Simulation summary

We ran r²SCAN on LaRh2Sb2 [P4/nmm] and found that its cell volume V is 218.0 Å³ and its number of formula units Z is 2. We ran r²SCAN on CdK4P2 [R-3m] and found that its unit cell volume (hexagonal axes) is 757.7 Å³ and its number of atoms in the cell is 21. When HfPRh [P-62m] is calculated with revTPSS, the volume of the unit cell is 133.0 Å³ and the number of atoms in the cell is 9. We ran r²SCAN on O4SnV [I4_1md] and found that its unit cell volume is 262.8 Å³, its number of atoms in the cell is 24 and its volume per atom is 10.95 Å³. When In5Mg [P-62m] is calculated with PET-OMAD-S (machine-learned potential), the unit-cell volume is 148.4 Å³ and the number of formula units Z is 1. When HfZr2SiO8 [Pmmm] is calculated with SevenNet-l3i5 (machine-learned potential), the conventional cell volume (12 atoms) is 143.2 Å³ and the volume per atom is 11.93 Å³. We ran PBEsol on Al3Cd9Mn2 [C2] and found that its unit cell volume is 528.2 Å³ and its number of formula units Z is 2. When Al2Co3Ta [P4/mmm] is calculated with LDA, the unit cell volume (Z = 1) is 70.54 Å³. When C2GaV [Cm] is calculated with PET-OMAD-S (machine-learned potential), the conventional cell volume is 474.1 Å³ and the number of formula units Z is 10. When Co2Hf3NiSi3 [P3m1] is calculated with SevenNet-l3i5 (machine-learned potential), the volume of the unit cell is 147.9 Å³, the number of atoms in the cell is 9 and the volume per atom is 16.43 Å³. We ran SevenNet-0 (machine-learned potential) on HfSTe [F-43m] and found that its cell volume V (Z = 16) is 1370 Å³. We ran r²SCAN on KH2C10O8S4 [P-1] and found that its volume of the unit cell is 346.8 Å³, its number of formula units Z is 1 and its volume per atom is 13.87 Å³. When S2Se3TeZn6 [P3m1] is calculated with PBEsol, the unit cell volume is 266.0 Å³, the number of atoms in the cell is 12 and the volume per atom is 22.17 Å³. When GaHfRh2 [I4/mmm] is calculated with PBEsol, the conventional cell volume (Z = 2) is 120.5 Å³. We ran rVV10 on Ge2S2SeSn2Te [Pm] and found that its conventional cell volume is 218.9 Å³ and its number of atoms in the cell is 8. When WVMo2O8 [Pmmm] is calculated with PBE, the cell volume V (Z = 1) is 131.2 Å³. We ran r²SCAN on Li2CuAlP2 [P-4m2] and found that its unit-cell volume is 88.86 Å³, its number of atoms in the cell is 6 and its volume per atom is 14.81 Å³. When Co3Ge2SiTa3 [P-6] is calculated with PET-OMat-S (machine-learned potential), the unit cell volume (Z = 1) is 125.7 Å³. We ran PBE+D3(BJ) on AlBiO3 [R-3] and found that its cell volume (hexagonal axes) is 418.0 Å³ and its number of formula units Z is 6. We ran r²SCAN-L on C15 Co2Zr and found that its cell volume (24 atoms) is 323.6 Å³. When Al2IrV [P4/mmm] is calculated with PBEsol, the cell volume is 55.22 Å³ and the number of formula units Z is 1. We ran PBE+U on CrCsO7V2 [P2/c] and found that its conventional cell volume is 310.4 Å³, its number of formula units Z is 2 and its volume per atom is 14.11 Å³. We ran vdW-DF-cx on CdS [P63mc] and found that its conventional cell volume is 199.4 Å³ and its number of formula units Z is 4. We ran PBEsol on Al4As4InSb [I-4m2] and found that its volume of the unit cell (20 atoms) is 502.5 Å³.